Computed values

According to EAM (force field), PdNi3 (I4/mmm) has a conventional cell volume (16 atoms) of 192.3 Å³.

According to r2SCAN meta-GGA, Ba6RhPd2Pt (R3) has a unit cell volume (hexagonal axes, 30 atoms) of 1164 Å³ and a volume per atom of 38.79 Å³.

At the rSCAN level, CsSnI₂Br perovskite (P4/mmm, #123) shows a unit cell volume (5 atoms) of 229.0 Å³.

At the rVV10 level, HfZrTaS₆ (P312, #149) shows a unit cell volume (9 atoms) of 195.6 Å³ and a volume per atom of 21.73 Å³.

According to MACE-MPA-0 (machine-learned potential), CoAg2Cu3 (P3m1) has a unit-cell volume of 84.50 Å³ and a number of atoms in the cell of 6.

According to CHGNet 0.3.0 (machine-learned potential), scheelite calcium tungstate has a cell volume V (Z = 4) of 325.9 Å³ and a volume per atom of 13.58 Å³.

At the GGA-PBEsol level, TiSi₄C₅ (P3m1, #156) shows a conventional cell volume of 108.4 Å³ and a number of formula units Z of 1.

At the HSE06 hybrid DFT level, WInO4 (C2/m) shows a cell volume (Z = 4) of 284.8 Å³.

At the HSE06 hybrid DFT level, TiNi₂Al₅ (I4/mmm, #139) shows a cell volume of 218.4 Å³ and a number of formula units Z of 2.

According to r2SCAN+rVV10, Co₂Ir (Cmcm, #63) has a conventional cell volume (12 atoms) of 144.6 Å³.

At the GGA-PBEsol level, BaPbSnO4 (Cmcm) shows a volume of the conventional unit cell of 437.2 Å³ and a number of atoms in the cell of 28.

According to GGA-PBEsol, Ti₆Ga₂BC (Fm-3m, #225) has a cell volume V of 576.3 Å³ and a number of formula units Z of 4.

According to DFT-LDA, Zr3C2P (P63/mmc) has a volume of the conventional unit cell of 171.2 Å³, a number of formula units Z of 2 and a volume per atom of 14.27 Å³.

At the WC level, ordered SrZr₀.₅Ti₀.₅O₃ (P4mm, #99) shows a unit cell volume of 130.3 Å³, a number of atoms in the cell of 10 and a volume per atom of 13.03 Å³.

According to PET-OMat-S (machine-learned potential), YZn₃Ga₄ (P4/mmm, #123) has a unit cell volume (8 atoms) of 149.8 Å³ and a volume per atom of 18.72 Å³.

At the EAM (force field) level, B2 nickel monoaluminide (Pm-3m, #221) shows a conventional cell volume of 26.65 Å³ and a number of atoms in the cell of 2.